DFT results

Task: estimate the r²SCAN result for orthorhombic strontium bismuth vanadium oxide Sr2BiVO6 (space group No. 36).
Answer: shear modulus 25.9 GPa, Young's modulus 67.8 GPa, Poisson ratio 0.31, density 5.33 g/cm³, hydrostatic bulk modulus 53.5 GPa and universal anisotropy index 1.3

Q: What does r²SCAN give for cubic gallium niobium nitride GaNb3N4 (space group No. 221)?
A: The shear modulus is 70 GPa and the Young's modulus is 193 GPa.

Task: estimate the r²SCAN result for cubic Nd-Tl compound NdTl3 (space group No. 221).
Answer: shear modulus 20.6 GPa, Young's modulus 54.6 GPa, Poisson ratio 0.33, density 11.4 g/cm³, hydrostatic bulk modulus 53.2 GPa and universal anisotropy index 0.11

Q: What does r²SCAN give for monoclinic strontium aluminum phosphide Sr3Al2P4 (space group No. 15)?
A: The shear modulus is 33.1 GPa, the Young's modulus is 83.0 GPa, the Poisson ratio is 0.25, the density is 3.26 g/cm³, the hydrostatic bulk modulus is 55.2 GPa and the universal anisotropy index is 0.58.

Q: What does r²SCAN give for tetragonal lanthanum iridium indium germanide LaIr4In2Ge4 (space group No. 121)?
A: The shear modulus is 62.1 GPa, the Young's modulus is 164 GPa, the Poisson ratio is 0.32, the density is 11.2 g/cm³, the hydrostatic bulk modulus is 153 GPa and the universal anisotropy index is 2.3.

Q: What does r²SCAN give for hexagonal zirconium tin phosphide Zr5Sn3P (space group No. 193)?
A: The shear modulus is 77 GPa and the Young's modulus is 189 GPa.

Task: estimate the r²SCAN result for tetragonal Ti-Nb-Pt compound Ti4NbPt5 (space group No. 123).
Answer: shear modulus 102 GPa, Young's modulus 265 GPa, Poisson ratio 0.30, density 13.5 g/cm³, hydrostatic bulk modulus 218 GPa and universal anisotropy index 0.86

Q: What does r²SCAN give for rhombohedral Sr-Pd-Al-Sn compound SrPd4AlSn2 (space group No. 166)?
A: The shear modulus is 29.1 GPa, the Young's modulus is 77.9 GPa, the Poisson ratio is 0.34, the density is 8.04 g/cm³, the hydrostatic bulk modulus is 72.0 GPa and the universal anisotropy index is 0.50.

Q: What does r²SCAN give for YMgZn (space group Pnma)?
A: The shear modulus is 31.6 GPa, the Young's modulus is 80.2 GPa, the Poisson ratio is 0.27, the density is 4.45 g/cm³, the hydrostatic bulk modulus is 57.5 GPa and the universal anisotropy index is 0.56.

Task: estimate the r2SCAN+rVV10 result for orthorhombic cesium silver neptunium sulfide CsAgNpS3 (space group No. 63).
Answer: shear modulus 23.5 GPa, Young's modulus 58.0 GPa, Poisson ratio 0.24, density 5.88 g/cm³, hydrostatic bulk modulus 33.9 GPa and universal anisotropy index 0.98

Q: What does r²SCAN give for cubic Ti-Fe-In compound TiFe4In (space group No. 216)?
A: The shear modulus is 81.5 GPa, the Young's modulus is 200 GPa, the Poisson ratio is 0.23, the density is 7.74 g/cm³, the hydrostatic bulk modulus is 124 GPa and the universal anisotropy index is 0.15.

Q: What does r²SCAN give for monoclinic Mg-Pd-Au compound Mg2Pd5Au5 (space group No. 12)?
A: The shear modulus is 47.8 GPa, the Young's modulus is 130 GPa, the Poisson ratio is 0.35, the density is 13.4 g/cm³, the hydrostatic bulk modulus is 148 GPa and the universal anisotropy index is 0.74.

Task: estimate the r2SCAN+rVV10 result for monoclinic barium aluminum nitride Ba3AlN3 (space group No. 14).
Answer: shear modulus 26 GPa and Young's modulus 69 GPa

Q: What does r²SCAN give for tetragonal Cr-Ru-Al compound CrRu4Al3 (space group No. 139)?
A: The shear modulus is 123 GPa, the Young's modulus is 316 GPa, the Poisson ratio is 0.28, the density is 8.52 g/cm³, the hydrostatic bulk modulus is 242 GPa and the universal anisotropy index is 0.00.

Task: estimate the r²SCAN result for orthorhombic Mg-Ni-Rh compound Mg6NiRh5 (space group No. 71).
Answer: shear modulus 64.0 GPa, Young's modulus 164 GPa, Poisson ratio 0.28, density 6.82 g/cm³, hydrostatic bulk modulus 123 GPa and universal anisotropy index 0.35

Q: What does r²SCAN give for hexagonal Dy-Mg-Pd compound DyMgPd (space group No. 189)?
A: The shear modulus is 17.6 GPa, the Young's modulus is 49.2 GPa, the Poisson ratio is 0.39, the density is 7.59 g/cm³, the hydrostatic bulk modulus is 77.2 GPa and the universal anisotropy index is 0.34.

Q: What does r2SCAN+U give for FeV2O5 (space group Cmcm)?
A: The shear modulus is 78.8 GPa, the Young's modulus is 208 GPa, the Poisson ratio is 0.32, the density is 4.41 g/cm³, the hydrostatic bulk modulus is 189 GPa and the universal anisotropy index is 0.30.

Q: What does r²SCAN give for Ti5In2Sn (space group I4/mmm)?
A: The shear modulus is 62 GPa and the Young's modulus is 156 GPa.

Q: What does r2SCAN+U give for monoclinic GeVO2 (space group No. 12)?
A: The shear modulus is 62.7 GPa, the Young's modulus is 162 GPa, the Poisson ratio is 0.30, the density is 5.33 g/cm³, the hydrostatic bulk modulus is 128 GPa and the universal anisotropy index is 0.98.

Q: What does r²SCAN give for monazite-type CaSeO4 (space group P21/c)?
A: The shear modulus is 33.5 GPa, the Young's modulus is 86.6 GPa, the Poisson ratio is 0.29, the density is 3.87 g/cm³, the hydrostatic bulk modulus is 69.4 GPa and the universal anisotropy index is 0.25.
Experimentally, CaSeO4 (tetragonal, I41/a) has a density of 3.93 g/cm³.

Q: What does r²SCAN give for tetragonal WSi2O7 (space group No. 94)?
A: The shear modulus is 51 GPa and the Young's modulus is 126 GPa.

Task: estimate the r²SCAN result for tetragonal Rh-Ir-Pt compound Rh3IrPt4 (space group No. 139).
Answer: shear modulus 119 GPa, Young's modulus 313 GPa, Poisson ratio 0.32, density 18.3 g/cm³, hydrostatic bulk modulus 288 GPa and universal anisotropy index 0.24

Q: What does r2SCAN+rVV10 give for orthorhombic stannous chlorophosphate (Sn2(PO4)Cl) (space group No. 63)?
A: The shear modulus is 18 GPa and the Young's modulus is 47 GPa.

Task: estimate the r²SCAN result for Ag2CdSiTeS3 (space group Cm).
Answer: shear modulus 16.2 GPa, Young's modulus 44.1 GPa, Poisson ratio 0.36, density 4.98 g/cm³, hydrostatic bulk modulus 52.1 GPa and universal anisotropy index 0.69